First-principles data

We ran HSE06 with spin–orbit coupling on n-type carriers in Zn6VO16P3 [P1] (remark: The electrons are so heavy that they may hop rather than move in bands, which the calculation assumes) and found that its Seebeck coefficient at 900 K (doping 1e+18 per cm³) is -778 μV/K, its Seebeck coefficient at 900 K (doping 1e+19 per cm³) is -579 μV/K, its Seebeck coefficient at 900 K (doping 1e+20 per cm³) is -380 μV/K and its Seebeck coefficient at 900 K (doping 1e+21 per cm³) is -176 μV/K. When ordered In0.5Ga0.5Sb [P-4m2] (+1.8% shear deformation between [110] and [001]) is calculated with r²SCAN, the lowest optical phonon at the zone centre (negative if imaginary) is 38.06 cm⁻¹. When AlTiIrNb [F-43m] is calculated with HISS (remark: not the ground state), the calculated band gap is 0.00 eV. We ran r2SCAN with spin–orbit coupling on Pt2MoV [P4/mmm] and found that its orbital moments (spins along c, V) is -0.017 μB, its orbital moments (spins along c, Pt) is 0.009 μB, its orbital moments (spins along a, V) is 0.000 μB and its orbital moments (spins along a, Pt) is 0.004 μB. We ran r²SCAN on Zr4Sn3HfN2 [Fmmm] and found that its lowest optical phonon at the zone centre (negative if imaginary) is -56.07 cm⁻¹. We ran r²SCAN on NaFr2AsF6 [Fm-3m] and found that its electron density of states mass is 8.1 m_e, its effective density of conduction states at 300 K is 5.8e+20 per cm³, its distance to the next conduction band is 0.00 eV, its hole mass is 6.6 m_e, its hole density of states mass is 18 m_e and its effective density of valence states at 300 K is 1.8e+21 per cm³. When perovskite barium metastannate is calculated with r²SCAN, the magnetic moment is 0.00 μB/atom. When SnIn2Pt3Y3 [Amm2] is calculated with r²SCAN, the colour CIELAB (L*) is 75, the colour CIELAB (a*) is 1, the colour CIELAB (b*) is 0.00 and the colour CIELAB (C*) is 1.